Simulation summary

| Crystal | Symmetry | Functional | Remark | Result |
|---|---|---|---|---|
| Mg2Si2As3P | C2, monoclinic | r2SCAN + SOC | - | undoped Seebeck coefficient (best conducting, 900 K) -288 μV/K; undoped Seebeck coefficient (second, 900 K) -375 μV/K; undoped Seebeck coefficient (third, 900 K) -395 μV/K |
| Pt3Rb2S4 | Fmmm, orthorhombic | r2SCAN + SOC | - | undoped Seebeck coefficient (a, 900 K) -625 μV/K; undoped Seebeck coefficient (b, 900 K) -244 μV/K; undoped Seebeck coefficient (c, 900 K) -338 μV/K |
| Mo3Te2Se2S2 | P3m1, trigonal | r2SCAN + SOC | The undoped crystal's own electrons and holes change the coefficient by 10 μV/K or more up to 10²⁰ per cm³ at 300 K, up to 10²¹ at 600 K and up to 10²¹ at 900 K, and the second set's often at heavier doping and lower temperature too. Those values hang on the overlap, and on giving electrons and holes the same relaxation time. r2SCAN can close a real gap. HSE06 gives these bands no gap | undoped Seebeck coefficient (a, 300 K) 23 μV/K; undoped Seebeck coefficient (a, 600 K) 10 μV/K; undoped Seebeck coefficient (a, 900 K) -1 μV/K |
| ZnInAlTe3Se | P1 | HSE06 + SOC | - | undoped Seebeck coefficient (900 K) -171 μV/K |
| Ca2ZnBi2 | Cmc21 | r2SCAN + SOC | The undoped crystal's own electrons and holes change the coefficient by 10 μV/K or more up to 10¹⁹ per cm³ at 300 K, up to 10²⁰ at 600 K and up to 10²⁰ at 900 K, and the second set's often at heavier doping and lower temperature too. Those values, of which some even have their sign reversed, hang on the overlap, and on giving electrons and holes the same relaxation time. r2SCAN can close a real gap. HSE06 gives these bands no gap | undoped Seebeck coefficient (300 K) -16 μV/K; undoped Seebeck coefficient (600 K) -20 μV/K; undoped Seebeck coefficient (900 K) -21 μV/K |
| Ag2IF·H2O | P21 | r2SCAN + SOC | - | undoped Seebeck coefficient (900 K) -599 μV/K |
| InCu4Y | F-43m, cubic | HSE06 + SOC | - | undoped Seebeck coefficient (300 K) 7 μV/K; undoped Seebeck coefficient (600 K) 12 μV/K; undoped Seebeck coefficient (900 K) 18 μV/K |
| Sr4Bi2O | I4/mmm | r2SCAN + SOC | The undoped crystal's own electrons and holes change the coefficient by 10 μV/K or more up to 10¹⁸ per cm³ at 900 K, and the second set's often at heavier doping and lower temperature too. Those values hang on the gap, and on giving electrons and holes the same relaxation time. r2SCAN usually makes a gap too narrow. HSE06 gives these bands a gap of 0.86 eV | undoped Seebeck coefficient (600 K) -79 μV/K; undoped Seebeck coefficient (900 K) -50 μV/K |
| Ag2Ga2Se3S | C2 | HSE06 + SOC | - | undoped Seebeck coefficient (900 K) -681 μV/K |
| YIr4B4 | P42/n | r2SCAN + SOC | The undoped crystal's own electrons and holes change the coefficient by 10 μV/K or more up to 10²¹ per cm³ at 300 K, up to 10²¹ at 600 K and up to 10²¹ at 900 K, and the second set's often at heavier doping and lower temperature too. Those values hang on the overlap, and on giving electrons and holes the same relaxation time. r2SCAN can close a real gap. HSE06 gives these bands no gap | undoped Seebeck coefficient (300 K) 9 μV/K; undoped Seebeck coefficient (600 K) 10 μV/K; undoped Seebeck coefficient (900 K) 13 μV/K |
| AuLa2As2O | C2/m, monoclinic | r2SCAN + SOC | The undoped crystal's own electrons and holes change the coefficient by 10 μV/K or more up to 10¹⁹ per cm³ at 300 K, up to 10²⁰ at 600 K and up to 10²⁰ at 900 K, and the second set's often at heavier doping and lower temperature too. Those values, of which some even have their sign reversed, hang on the gap, and on giving electrons and holes the same relaxation time. r2SCAN usually makes a gap too narrow. HSE06 gives these bands a gap of 0.27 eV | undoped Seebeck coefficient (best conducting, 300 K) -200 μV/K; undoped Seebeck coefficient (best conducting, 600 K) -116 μV/K; undoped Seebeck coefficient (best conducting, 900 K) 116 μV/K; undoped Seebeck coefficient (second, 300 K) 182 μV/K; undoped Seebeck coefficient (second, 600 K) 127 μV/K; undoped Seebeck coefficient (second, 900 K) -75 μV/K |
| SnCuDy | P63mc, hexagonal | HSE06 hybrid DFT | - | undoped Seebeck coefficient (300 K) -10 μV/K; undoped Seebeck coefficient (600 K) -19 μV/K; undoped Seebeck coefficient (900 K) -25 μV/K |
| HgAg2GeS4 | I-42m, tetragonal | HSE06 + SOC | - | undoped Seebeck coefficient (a, 900 K) -491 μV/K; undoped Seebeck coefficient (c, 900 K) -480 μV/K |
| zincblende AgI | - | r2SCAN + SOC | - | undoped Seebeck coefficient (900 K) -515 μV/K |
| InPt2Zr2Sb | I-42d, tetragonal | r2SCAN + SOC | The undoped crystal's own electrons and holes change the coefficient by 10 μV/K or more up to 10¹⁹ per cm³ at 900 K, and the second set's often at heavier doping and lower temperature too. Those values hang on the gap, and on giving electrons and holes the same relaxation time. HSE06 gives these bands a gap of 1.16 eV | undoped Seebeck coefficient (a, 600 K) -5 μV/K; undoped Seebeck coefficient (a, 900 K) -78 μV/K; undoped Seebeck coefficient (c, 600 K) -158 μV/K; undoped Seebeck coefficient (c, 900 K) -164 μV/K |
| Ru4ThP12 | Im-3, cubic | HSE06 + SOC | - | undoped Seebeck coefficient (300 K) 288 μV/K; undoped Seebeck coefficient (600 K) 137 μV/K; undoped Seebeck coefficient (900 K) 92 μV/K |
| CaCu2F8 | I422 | r2SCAN + SOC | The undoped crystal's own electrons and holes change the coefficient by 10 μV/K or more up to 10¹⁸ per cm³ at 900 K, and the second set's often at heavier doping and lower temperature too. Those values hang on the gap, and on giving electrons and holes the same relaxation time. r2SCAN usually makes a gap too narrow. HSE06 gives these bands a gap of 3.84 eV; The holes are so heavy that they may hop rather than move in bands, which the calculation assumes | undoped Seebeck coefficient (900 K) -379 μV/K |
| AuAgCl4 | C2/c, monoclinic | HSE06 + SOC | - | undoped Seebeck coefficient (second, 900 K) -448 μV/K |
| VP2 | C2/m | r2SCAN + SOC | The undoped crystal's own electrons and holes change the coefficient by 10 μV/K or more up to 10²¹ per cm³ at 300 K, up to 10²¹ at 600 K and up to 10²¹ at 900 K, and the second set's often at heavier doping and lower temperature too. Those values, of which some even have their sign reversed, hang on the overlap, and on giving electrons and holes the same relaxation time. r2SCAN can close a real gap. HSE06 gives these bands no gap | undoped Seebeck coefficient (best conducting, 300 K) -31 μV/K; undoped Seebeck coefficient (best conducting, 600 K) -58 μV/K; undoped Seebeck coefficient (best conducting, 900 K) -62 μV/K; undoped Seebeck coefficient (second, 300 K) 22 μV/K; undoped Seebeck coefficient (second, 600 K) 26 μV/K; undoped Seebeck coefficient (second, 900 K) 34 μV/K |
| BeLiSb | P63mc, hexagonal | r2SCAN + SOC | The undoped crystal's own electrons and holes change the coefficient by 10 μV/K or more up to 10¹⁸ per cm³ at 900 K, and the second set's often at heavier doping and lower temperature too. Those values hang on the gap, and on giving electrons and holes the same relaxation time. r2SCAN usually makes a gap too narrow. HSE06 gives these bands a gap of 1.12 eV | undoped Seebeck coefficient (600 K) -19 μV/K; undoped Seebeck coefficient (900 K) -53 μV/K |
| Sr3CoC3N3 | P63/m, hexagonal | r2SCAN + SOC | The undoped crystal's own electrons and holes change the coefficient by 10 μV/K or more up to 10¹⁸ per cm³ at 900 K, and the second set's often at heavier doping and lower temperature too. Those values hang on the gap, and on giving electrons and holes the same relaxation time. r2SCAN usually makes a gap too narrow. HSE06 gives these bands a gap of 1.68 eV | undoped Seebeck coefficient (a, 900 K) -516 μV/K; undoped Seebeck coefficient (c, 900 K) -307 μV/K |
| TaAlS4 | P2/m, monoclinic | HSE06 + SOC | - | undoped Seebeck coefficient (300 K) -330 μV/K; undoped Seebeck coefficient (600 K) -223 μV/K; undoped Seebeck coefficient (900 K) -164 μV/K |
| Ga2Ag2Te3S | C2, monoclinic | HSE06 + SOC | - | undoped Seebeck coefficient (900 K) -496 μV/K |
| Ba2GeSe4 | P21/m, monoclinic | r2SCAN + SOC | - | undoped Seebeck coefficient (900 K) 133 μV/K |
| La4Ge3 | I-43d, cubic | HSE06 + SOC | - | undoped Seebeck coefficient (300 K) -25 μV/K; undoped Seebeck coefficient (600 K) 18 μV/K; undoped Seebeck coefficient (900 K) 36 μV/K |
| stannite HgCu2SiTe4 | I-42m, tetragonal | r2SCAN + SOC | The undoped crystal's own electrons and holes change the coefficient by 10 μV/K or more up to 10¹⁸ per cm³ at 300 K, up to 10¹⁹ at 600 K and up to 10²⁰ at 900 K, and the second set's often at heavier doping and lower temperature too. Those values, of which some even have their sign reversed, hang on the gap, and on giving electrons and holes the same relaxation time. r2SCAN usually makes a gap too narrow. HSE06 gives these bands a gap of 0.65 eV | undoped Seebeck coefficient (a, 300 K) -190 μV/K; undoped Seebeck coefficient (a, 600 K) -136 μV/K; undoped Seebeck coefficient (a, 900 K) -117 μV/K; undoped Seebeck coefficient (c, 300 K) -36 μV/K; undoped Seebeck coefficient (c, 600 K) -20 μV/K; undoped Seebeck coefficient (c, 900 K) -6 μV/K |
| Tc2P3 | C2/m, monoclinic | HSE06 + SOC | - | undoped Seebeck coefficient (best conducting, 300 K) 1 μV/K; undoped Seebeck coefficient (best conducting, 600 K) -1 μV/K; undoped Seebeck coefficient (best conducting, 900 K) -2 μV/K; undoped Seebeck coefficient (second, 300 K) 3 μV/K; undoped Seebeck coefficient (second, 600 K) 9 μV/K; undoped Seebeck coefficient (second, 900 K) 14 μV/K |
| t-Se | - | HSE06 + SOC | - | undoped Seebeck coefficient (900 K) -69 μV/K |
| hexagonal CrSi2 | - | r2SCAN + SOC | The undoped crystal's own electrons and holes change the coefficient by 10 μV/K or more up to 10¹⁹ per cm³ at 600 K and up to 10²⁰ at 900 K, and the second set's often at heavier doping and lower temperature too. Those values hang on the gap, and on giving electrons and holes the same relaxation time. HSE06 gives these bands a gap of 1.37 eV | undoped Seebeck coefficient (300 K) -30 μV/K; undoped Seebeck coefficient (600 K) 39 μV/K; undoped Seebeck coefficient (900 K) 83 μV/K |
| TlSe-type InTe | - | HSE06 + SOC | - | undoped Seebeck coefficient (300 K) -87 μV/K; undoped Seebeck coefficient (600 K) -65 μV/K; undoped Seebeck coefficient (900 K) -67 μV/K |
| SnGa2MgN4 | I-42m, tetragonal | r2SCAN + SOC | - | undoped Seebeck coefficient (a, 900 K) -650 μV/K; undoped Seebeck coefficient (c, 900 K) -652 μV/K |
| Pb2Bi2Se5 | P-3m1 | HSE06 + SOC | - | undoped Seebeck coefficient (300 K) -146 μV/K |